First-principles data

- ThCoGa (P-62m): r²SCAN critical temperature T<sub>c</sub> (Coulomb pseudopotential μ* = 0.10) 1.4 K, critical temperature T<sub>c</sub> (Coulomb pseudopotential μ* = 0.16) 0.36 K
- BaNi2P4 (Immm): HSE06 + spin-orbit coupling intrinsic c-axis thermopower at room temperature 9 uV/K, intrinsic c-axis thermopower at 600 K 17 uV/K, intrinsic c-axis thermopower at 900 K 25 uV/K
- SrCu3Ti4O12 (Im-3): r²SCAN modulus of rigidity 124 GPa, E-modulus 314 GPa, Poisson's ratio 0.27, density 5.37 g/cm^3, bulk modulus (K) 225 GPa, A<sub>U</sub> 0.08
- SnIn<sub>5</sub>Mg<sub>2</sub>Ni<sub>4</sub> (P-42m, #111): PET-OMat-S (machine-learned potential) formation enthalpy -0.14 eV/atom
- ScY<sub>3</sub>Se<sub>6</sub> (R-3, #148): r2SCAN+rVV10 distance to the convex hull 42 meV per atom, E<sub>coh</sub> per atom 5.44 eV/atom, density 4.72 g/cm^3
- SrMgGe (P-62m): r²SCAN volume-specific absorption cross-section σ<sub>abs</sub>/V of a small sphere in H₂O (400–700 nm) 13 μm²/μm³, volume-specific absorption cross-section σ<sub>abs</sub>/V of a small sphere in H₂O (700–1350 nm) 1.1 μm²/μm³
- CuAu-ordered InGaP2 (P-4m2), In vacancy, in the growth that favours it most: r2SCAN with HSE06 band edges formation energy (E<sub>F</sub> = E<sub>g</sub>/2) 3.05 eV
- Rh<sub>2</sub>LaGe (Cmcm, #63): r²SCAN electric field gradient (EFG) V<sub>zz</sub> at lanthanum nuclei -3.02 ×10²¹ V/m², η<sub>Q</sub>(La) 0.99, abs(C<sub>Q</sub>) for La 15.0 MHz, highest La NQR frequency 2.88 MHz, electric field gradient (EFG) V<sub>zz</sub> at germanium nuclei -3.83 ×10²¹ V/m², η<sub>Q</sub>(Ge) 0.00
- PbZnF<sub>6</sub> (R-3, #148): LDA formation enthalpy -2.22 eV/atom
- SrBaSb<sub>4</sub> (Pm, #6): r2SCAN+rVV10 (remark: metallic, and in good metals electrons carry most of the heat) Pugh's ratio B/G 2.04, P-wave velocity V<sub>P</sub> 3.17 km/s, transverse sound velocity 1.73 km/s, average sound velocity 1.93 km/s, Debye temperature θ<sub>D</sub> 178 K, minimum lattice thermal conductivity 0.35 W/m·K
- FeMnY<sub>2</sub>O<sub>6</sub> (P2<sub>1</sub>/c, #14): r2SCAN+U V/N 11.3 Å^3/atom
- GaP<sub>1−x</sub>As<sub>x</sub> (x = 0.636) (F-43m, #216), random mixed crystal: r²SCAN formation enthalpy -0.47 eV/atom
- Rb2GeBr3Cl2I (Cm), Cm order with 50% unlike pairs: PBE0 (remark: doubtful: it includes the strain energy of another functional's geometry) energy relative to the Cm ordering with 60% unlike pairs 1.458 meV per atom
- Au<sub>3</sub>Ag<sub>2</sub> (I4/mmm, #139): r²SCAN mean Bader basin volume V<sub>Bader</sub> of Ag 15.7 Å3, mean Bader basin volume V<sub>Bader</sub> of Au 18.5 Å3
- NiScGe (Pnma, #62): r²SCAN Δa/a (%) per 1% ΔV/V 0.43, percent change in lattice parameter b per 1% change in volume 0.29, percent change in lattice parameter c per 1% change in volume 0.28
- GeNb<sub>2</sub>Mo<sub>2</sub>S<sub>8</sub> (Imm2, #44): HSE06 calculated E<sub>g</sub> (direct) 0.58 eV
- LaYGe3 (Cmcm): r²SCAN calculated energy band gap 0.00 eV
- Bi2Se2S (R-3m), at 300 K: r2SCAN+rVV10 median mean free path (MFP) of heat-conducting phonons 35 nm, median v<sub>g</sub> of heat-carrying phonons 1.6 km/s, median phonon scattering time for heat-carrying modes 20 ps
- Al4SbAs3 (P-43m): r2SCAN and r2SCAN+rVV10 (remark: signs depend on the cell's orientation) electro-optic coefficient r<sub>41</sub> 0.90 pm/V
- HoAgSn (P63mc), electrons: HSE06 thermopower at room temperature for a doping level of 1e+18 cm⁻³ -10 uV/K, thermopower at room temperature for a doping level of 1e+19 cm⁻³ -11 uV/K, thermopower at room temperature for a doping level of 1e+20 cm⁻³ -11 uV/K, thermopower at room temperature for a doping level of 1e+21 cm⁻³ -12 uV/K
- ZnLi<sub>3</sub>Fe<sub>8</sub>Ge<sub>4</sub> (I4/mmm, #139): r²SCAN (remark: doubtful: it relaxed to a cell whose proportions differ from the given one's by over 8%; without LO-TO splitting) highest optical phonon frequency at Γ 593 1/cm
- 1L-SiH/1L-WSTe: r2SCAN+rVV10 with HSE06 band edges (remark: this method failed a lab check: barrier for holes) hole barrier from WSTe into SiH 0.944 eV
- Na5Tb4Si4O16F (I-4): r²SCAN stiffness matrix element C<sub>11</sub> 182 GPa, stiffness matrix element C<sub>12</sub> 86.2 GPa, stiffness matrix element C<sub>13</sub> 76.1 GPa, stiffness matrix element C<sub>33</sub> 215 GPa, stiffness matrix element C<sub>44</sub> 55.6 GPa, stiffness matrix element C<sub>66</sub> 48.5 GPa
- Cu3AsS4 (P-43m), (331) surface: r²SCAN surface energy 0.33 J/m^2